Within DFT (r2SCAN), Zr2RuSi2 in C2/m, monoclinic is found to have a V/N of 16.9 Å³/atom.